Computed values

## ordered In0.8Ga0.2N (C2/m)
hybrid DFT (HSE06) results
volume per atom: 11.9 Å^3/atom

## MnTi3V2(PO4)6 (R3)
r2SCAN+U results
elastic stiffness constant C15: -1.9 GPa

## Ta2Mo (P-3m1)
SevenNet-l3i5 (machine-learned potential) results
softest optical mode frequency at q = 0 (negative if unstable): 97.36 cm⁻¹

## Sr2PdAuGa4 (Amm2)
DFT (r2SCAN) results
absorption cross section per particle volume (C_abs/V) for a small sphere immersed in water, 400 to 700 nm: 22 μm²/μm³
absorption cross section per particle volume (C_abs/V) for a small sphere immersed in water, 700 to 1350 nm: 5.7 μm²/μm³

## TiMo4 (I4/m)
AM05 results
calculated VBM–CBM gap: 0.00 eV

## La7Pt16 (I-42m)
DFT (r2SCAN) results
worst-axis ρ0λ: 36.1 ×10⁻¹⁶ Ω m²

## ScAgZn4 (P6/mmm)
DFT (r2SCAN) results
Sc-3d N(EF) per eV per Sc atom: 1.23
Ag-4d N(EF) per eV per Ag atom: 0.052
Zn-3d N(EF) per eV per Zn atom: 0.009

## C24H19NO5S (P1)
r2SCAN+rVV10 results
formation energy per atom: -0.10 eV/atom